First-principles data

Compound & Space group & Functional & Result \\
\hline
orthorhombic C$_{8}$H$_{7}$ClO & P2$_{1}$2$_{1}$2$_{1}$ & r²SCAN+rVV10 shifted to the HSE06 gap & n$_{a}$(589 nm) 1.64; refractive index n$_{b}$ at 589 nm 1.78; refractive index along the c axis at 589 nm 2.01 \\
triclinic C$_{5}$H$_{15}$B$_{10}$IO$_{2}$ & P$\bar{1}$ & r²SCAN+rVV10 shifted to the HSE06 gap & index of refraction at 589 nm along a principal axis tilted 32° from a 1.76; index of refraction at 589 nm along a principal axis tilted 59° from a 1.77; principal index of refraction at λ = 589 nm with vibration direction 26° from c 1.83 \\
tetragonal Al$_{2}$MgN$_{4}$Si & I$\bar{4}$2m & r²SCAN shifted to the HSE06 gap & n$_{⊥c}$ (λ = 589 nm) 2.03; refractive index along the c axis at 589 nm 2.07 \\
orthorhombic LiNiO$_{4}$Pa & Imma & r²SCAN+U shifted to the HSE06 gap & n$_{a}$(589 nm) 1.87; refractive index n$_{b}$ at 589 nm 2.03; refractive index along the c axis at 589 nm 2.03 \\
monoclinic B$_{12}$Na$_{2}$Ni$_{2}$O$_{21}$ & C2/c & r²SCAN+U shifted to the HSE06 gap & index of refraction at 589 nm along a principal axis tilted 4° from a 1.59; refractive index n$_{b}$ at 589 nm 1.61; refractive index at 589 nm nearly normal to the ab plane 1.64 \\
monoclinic B$_{4}$FKO$_{6}$ & Cc & r²SCAN shifted to the HSE06 gap & refractive index at 589 nm nearly normal to the ab plane 1.44; refractive index n$_{b}$ at 589 nm 1.54; index of refraction at 589 nm along a principal axis tilted 7° from a 1.54 \\
monoclinic Br$_{6}$KMnV & C2/c & r²SCAN+U+rVV10 shifted to the HSE06 gap & principal index of refraction at λ = 589 nm with vibration direction 13° from c 1.91; refractive index n$_{b}$ at 589 nm 1.98; index of refraction at 589 nm along a principal axis tilted 14° from a 2.00 \\
triclinic O$_{13}$P$_{3}$W$_{2}$ & P$\bar{1}$ & r²SCAN+U shifted to the HSE06 gap & principal index of refraction at λ = 589 nm with vibration direction 22° from c 1.86; index of refraction at 589 nm along a principal axis tilted 17° from a 1.89; index of refraction at 589 nm along a principal axis tilted 30° from b 2.04 \\
monoclinic BaCuF$_{5}$ & C2/m & r²SCAN shifted to the HSE06 gap & refractive index (589 nm, nearly ⊥ bc plane) 1.68; principal index of refraction at λ = 589 nm with vibration direction 3° from c 1.76; refractive index n$_{b}$ at 589 nm 1.96 \\
triclinic La$_{4}$O$_{12}$Zr$_{3}$ & P$\bar{1}$ & r²SCAN shifted to the HSE06 gap & principal index of refraction at λ = 589 nm with vibration direction 37° from c 2.03; index of refraction at 589 nm along a principal axis tilted 29° from a 2.05; index of refraction at 589 nm for light polarized almost perpendicular to the ac-plane 2.07 \\
orthorhombic Br$_{5}$Li$_{2}$Tl$_{3}$ & Immm & r²SCAN+rVV10 shifted to the HSE06 gap & n$_{a}$(589 nm) 2.26; refractive index n$_{b}$ at 589 nm 2.29; refractive index along the c axis at 589 nm 2.22 \\
La2Be2SiO7 & P-421m & r²SCAN shifted to the HSE06 gap & n$_{⊥c}$ (λ = 589 nm) 1.86; refractive index along the c axis at 589 nm 1.83 \\
monoclinic Ca$_{4}$RaTe$_{5}$ & C2/m & r²SCAN+rVV10 shifted to the HSE06 gap & refractive index n$_{b}$ at 589 nm 2.59; index of refraction at 589 nm along a principal axis tilted 52° from a 2.60; principal index of refraction at λ = 589 nm with vibration direction 22° from c 2.61 \\
orthorhombic Ca$_{2}$HfS$_{4}$ & Pbam & r²SCAN shifted to the HSE06 gap & n$_{a}$(589 nm) 2.52; refractive index n$_{b}$ at 589 nm 2.52; refractive index along the c axis at 589 nm 2.65 \\
orthorhombic CuHfLiS$_{2}$Se & Cmcm & r²SCAN shifted to the HSE06 gap & n$_{a}$(589 nm) 3.08; refractive index n$_{b}$ at 589 nm 2.89; refractive index along the c axis at 589 nm 3.53 \\
monoclinic BrRe$_{3}$Se$_{4}$ & P2$_{1}$/c & r²SCAN shifted to the HSE06 gap & refractive index along c* at a wavelength of 589 nm 3.24; refractive index n$_{b}$ at 589 nm 3.25; n$_{a}$(589 nm) 3.55 \\